- NiPtGe2 in Pmn21: r²SCAN ε1 at 633 nm 3.2, optical dielectric constant (imaginary part, 633 nm) 23
- ZnNi9Mo2 in P4/mmm: r²SCAN magnetic moment per atom 0.16 μB/atom
- Al9CaSr4 in R-3m: SevenNet-0 (machine-learned potential) heat of formation -0.26 eV per atom
- V4Mn5Al in P4/mmm: r²SCAN heat of formation -0.26 eV per atom
- Ca2CuSi in P21/m: r²SCAN per-atom electron population of the occupied Cu(3d) states 9.8, barycentre of the filled part of the Cu 3d band referenced to the Fermi energy -3.18 eV, per-atom electron population of the occupied Si(3p) states 4.2, barycentre of the filled part of the Si 3p band referenced to the Fermi energy -2.03 eV
- AlGa2Nb in I-4m2: r²SCAN ħΩ_p 2.0 eV, root-mean-square Fermi velocity 0.44 ×10⁶ m/s, N(EF) for both spins 0.13 per eV per atom, electron–phonon coupling constant λ 0.08, electron–phonon transport coupling constant λtr 0.08, phonon energy at which the cumulative transport electron-phonon coupling reaches half its total 30 meV
- CrB-type PdZr: r²SCAN volume-specific absorption cross-section σ_abs/V of a small sphere in H₂O (400–700 nm) 17 μm²/μm³, volume-specific absorption cross-section σ_abs/V of a small sphere in H₂O (700–1350 nm) 4.9 μm²/μm³
- C4H6O4 in P2_1/c: r2SCAN with spin–orbit coupling valence-band spin splitting 0.00 meV, valence-band linear Rashba/Dresselhaus spin-splitting coefficient 0.00 eV Å, magnitude of the conduction-band spin splitting 0.00 meV, conduction band spin splitting parameter αc 0.00 eV Å